* CaTa2O6 (C2/m): HSE06 hybrid DFT unit cell volume 249.5 Å³, number of atoms in the cell 18
* GeO (Imm2): r2SCAN+rVV10 unit cell volume 158.6 Å³, number of atoms in the cell 8
* tantalum monohydride (Cccm, no. 66): r2SCAN meta-GGA cell volume V 81.80 Å³, number of formula units Z 4
* Ga (Im-3m): DFT (PBE) unit cell volume 38.38 Å³, number of atoms in the cell 2, volume per atom 19.19 Å³
* Co$_5$Pd$_3$ (Pm, no. 6): SevenNet-l3i5 (machine-learned potential) unit cell volume 102.7 Å³, number of atoms in the cell 8
* Fe$_2$(P$_2$O$_7$)Cl$_2$ (C2, no. 5): HSE06 hybrid DFT cell volume 497.6 Å³, number of atoms in the cell 26
* ZnFe(CO$_3$)$_2$ (R$\bar{3}$, no. 148): r2SCAN+U unit cell volume (hexagonal axes) 287.1 Å³, number of atoms in the cell 30, volume per atom 9.570 Å³
* CsCaI3 (R-3c): DFT (PBEsol) unit-cell volume (hexagonal axes) 1328 Å³, number of formula units Z 6
* Sr$_2$MnReO$_6$ (Fm$\bar{3}$m, no. 225): r2SCAN meta-GGA (remark: doubtful) unit-cell volume 496.9 Å³, number of formula units Z 4
* Sr$_2$V$_3$O$_9$ (Cc, no. 9): r2SCAN+U conventional cell volume (Z = 4) 740.9 Å³
* Cu$_3$Hg$_3$P$_4$ (P$\bar{4}$3m, no. 215): PET-OMAD-S (machine-learned potential) cell volume V 188.3 Å³, number of atoms in the cell 10
* Ta$_3$FeNi (Cmme, no. 67): MACE-MPA-0 (machine-learned potential) unit cell volume 613.2 Å³, number of atoms in the cell 40
* PtTe (R$\bar{3}$m, no. 166): optB86b-vdW cell volume (hexagonal axes) 277.9 Å³, number of atoms in the cell 12
* BaPbSO$_6$ (F$\bar{4}$3m, no. 216): MACE-MPA-0 (machine-learned potential) volume of the unit cell 603.5 Å³, number of formula units Z 4
* MoW$_3$S$_8$ (R3m, no. 160): PBE+D3(BJ) unit cell volume (hexagonal axes) 623.6 Å³, number of formula units Z 3
* CaNi3AgB (P6/mmm): r2SCAN+rVV10 cell volume V 160.6 Å³, number of formula units Z 2, volume per atom 13.38 Å³